{"compound": "YHfAu₄", "space_group": "P4/mmm, #123", "system": "(100) surface, top layer half a layer of HfAu₂, then YAu₂", "method": "DFT (r2SCAN)", "change in distance of the outermost Hf atoms from the slab midplane on relaxation [Å]": -0.44, "change in distance of the outermost Au atoms from the slab midplane on relaxation [Å]": -0.04}
{"compound": "Ge₂SiAs₃", "space_group": "C2/m, #12", "system": "(201̄) surface, top layer As, then As and As", "method": "r²SCAN+rVV10", "change in distance of the outermost As atoms from the slab midplane on relaxation [Å]": -0.01}
{"compound": "NaBC6H3F5", "space_group": "P21", "system": "(100) surface, ending in HF over F", "method": "r²SCAN+rVV10", "change in distance of the outermost F atoms from the slab midplane on relaxation [Å]": -0.03, "change in distance of the outermost H atoms from the slab midplane on relaxation [Å]": -0.05}
{"compound": "CuMg5O6", "space_group": "C2/m", "system": "(131) surface, ending in CuMg5O6 over CuMg5O6", "method": "DFT (r2SCAN)", "change in distance of the outermost Mg atoms from the slab midplane on relaxation [Å]": -0.01, "change in distance of the outermost O atoms from the slab midplane on relaxation [Å]": 0.05, "change in distance of the outermost Cu atoms from the slab midplane on relaxation [Å]": 0.11}
{"compound": "LaAsO₄ (lanthanum arsenate)", "space_group": "I4₁/a, #88", "system": "(001) surface, top layer 2 O, then LaAs", "method": "DFT (r2SCAN)", "change in distance of the outermost O atoms from the slab midplane on relaxation [Å]": -0.05}
{"compound": "Mg₂ZnS₃", "space_group": "Cc, #9", "system": "(010) surface, top layer MgZnS₂, then Mg₂S₂", "method": "DFT (r2SCAN)", "change in distance of the outermost S atoms from the slab midplane on relaxation [Å]": 0.08, "change in distance of the outermost Mg atoms from the slab midplane on relaxation [Å]": -0.31, "change in distance of the outermost Zn atoms from the slab midplane on relaxation [Å]": -0.45}
{"compound": "CaSn₂O₃", "space_group": "Pnma, #62", "system": "(010) surface, top layer Sn, then O", "method": "r²SCAN+rVV10", "change in distance of the outermost Sn atoms from the slab midplane on relaxation [Å]": -0.01}
{"compound": "YSbF₈", "space_group": "P2₁/m, #11", "system": "(101) surface, top layer 2 F, then 2 F and F", "method": "DFT (r2SCAN)", "change in distance of the outermost F atoms from the slab midplane on relaxation [Å]": 0.04}
{"compound": "TmCuSi", "space_group": "P6₃/mmc, #194", "system": "(101̄0) surface, top layer half a layer of Tm, then CuSi", "method": "DFT (r2SCAN)", "change in distance of the outermost Tm atoms from the slab midplane on relaxation [Å]": -0.23}
{"compound": "LaScC", "space_group": "Pmmn, #59", "system": "(013) surface, top layer La, then Sc and C", "method": "r²SCAN+rVV10", "change in distance of the outermost La atoms from the slab midplane on relaxation [Å]": -0.46}
{"compound": "CaCN2", "space_group": "R-3m", "system": "(10-14) surface, ending in N over CaC", "method": "DFT (r2SCAN)", "change in distance of the outermost N atoms from the slab midplane on relaxation [Å]": -0.27}
{"compound": "zircon-type europium(III) arsenate", "system": "(101) surface, top layer Eu, then 2 O", "method": "DFT (r2SCAN)", "change in distance of the outermost Eu atoms from the slab midplane on relaxation [Å]": -0.30}
{"compound": "Li₂Pt", "space_group": "P6/mmm, #191", "system": "(112̄0) surface, top layer half a layer of Li₂Pt, then Li₂Pt", "method": "DFT (r2SCAN)", "change in distance of the outermost Li atoms from the slab midplane on relaxation [Å]": -0.11, "change in distance of the outermost Pt atoms from the slab midplane on relaxation [Å]": -0.30}
{"compound": "perovskite sodium nickel fluoride", "system": "(001) surface, top layer 2 F, then F", "method": "r²SCAN+U", "change in distance of the outermost F atoms from the slab midplane on relaxation [Å]": -0.16}
{"compound": "MgCoGe", "space_group": "P4/nmm, #129", "system": "(001) surface, top layer Mg, then Ge", "method": "DFT (r2SCAN)", "change in distance of the outermost Mg atoms from the slab midplane on relaxation [Å]": -0.09}
{"compound": "ordered Rb₀.₅Na₃.₅CoO₃", "space_group": "C2/m, #12", "system": "(110) surface, top layer half a layer of Rb, then Na", "method": "r²SCAN+U", "change in distance of the outermost Rb atoms from the slab midplane on relaxation [Å]": -0.45}
{"compound": "Sr₂BN₂Cl", "space_group": "Pnma, #62", "system": "(100) surface, top layer Cl, then Sr", "method": "DFT (r2SCAN)", "change in distance of the outermost Cl atoms from the slab midplane on relaxation [Å]": 0.29}
{"compound": "C15 SrPt₂", "system": "(111) surface, top layer half a layer of Pt, then Sr", "method": "DFT (r2SCAN)", "change in distance of the outermost Pt atoms from the slab midplane on relaxation [Å]": -0.15}
{"compound": "alpha-zinc metaphosphate", "system": "(110) surface, top layer O, then P", "method": "DFT (r2SCAN)", "change in distance of the outermost O atoms from the slab midplane on relaxation [Å]": 0.04}
{"compound": "α-polonium", "system": "(110) surface, top layer Po, then Po", "method": "r²SCAN+rVV10", "change in distance of the outermost Po atoms from the slab midplane on relaxation [Å]": -0.15}
{"compound": "U₃Si₂C₂", "space_group": "I4/mmm, #139", "system": "(101) surface, top layer Si, then C", "method": "DFT (r2SCAN)", "change in distance of the outermost Si atoms from the slab midplane on relaxation [Å]": -0.23}
{"compound": "Sr3NiInO6", "space_group": "C2/c", "system": "(001) surface, ending in half a plane of Ni over O", "method": "r²SCAN+U", "change in distance of the outermost Ni atoms from the slab midplane on relaxation [Å]": -0.17}
{"compound": "γ-Bi₂MoO₆", "system": "(110) surface, top layer O, then BiO₂", "method": "DFT (r2SCAN)", "change in distance of the outermost O atoms from the slab midplane on relaxation [Å]": -0.09}
{"compound": "La₂Ti₂O₇ (lanthanum dititanate)", "space_group": "Cmc2₁, #36", "system": "(010) surface, top layer O, then LaO", "method": "DFT (r2SCAN)", "change in distance of the outermost O atoms from the slab midplane on relaxation [Å]": -0.06}
{"compound": "Ba₂Mg₃Si₄", "space_group": "C2/m, #12", "system": "(201̄) surface, top layer Mg, then Mg and Si", "method": "DFT (r2SCAN)", "change in distance of the outermost Mg atoms from the slab midplane on relaxation [Å]": -0.17}
{"compound": "LiNbF₆ (lithium hexafluoroniobate)", "space_group": "R3̄, #148", "system": "(21̄1̄6) surface, top layer half a layer of F, then F, 2 F, LiNb, half a layer of F and F", "method": "DFT (r2SCAN)", "change in distance of the outermost F atoms from the slab midplane on relaxation [Å]": 0.09}
{"compound": "Ba₃Lu₂O₆", "space_group": "I4/mmm, #139", "system": "(101) surface, top layer LuO, then O", "method": "DFT (r2SCAN)", "change in distance of the outermost Lu atoms from the slab midplane on relaxation [Å]": -0.18, "change in distance of the outermost O atoms from the slab midplane on relaxation [Å]": 0.01}
{"compound": "La3AlO6", "space_group": "Cmc21", "system": "(130) surface, ending in O over La", "method": "DFT (r2SCAN)", "change in distance of the outermost O atoms from the slab midplane on relaxation [Å]": -0.34}
{"compound": "SrCdGe", "space_group": "Pnma, #62", "system": "(100) surface, top layer Sr, then Cd", "method": "DFT (r2SCAN)", "change in distance of the outermost Sr atoms from the slab midplane on relaxation [Å]": -0.17}
{"compound": "LaNi₂Si₂", "space_group": "I4/mmm, #139", "system": "(101) surface, top layer half a layer of La, then Ni", "method": "DFT (r2SCAN)", "change in distance of the outermost La atoms from the slab midplane on relaxation [Å]": -0.16}
{"compound": "GeB₃", "space_group": "Imma, #74", "system": "(011) surface, top layer 2 B, then GeB₃", "method": "DFT (r2SCAN)", "change in distance of the outermost B atoms from the slab midplane on relaxation [Å]": -0.07}
{"compound": "PuRuB₂", "space_group": "Pnma, #62", "system": "(101) surface, top layer Ru, then 2 Pu", "method": "DFT (r2SCAN)", "change in distance of the outermost Ru atoms from the slab midplane on relaxation [Å]": -0.26}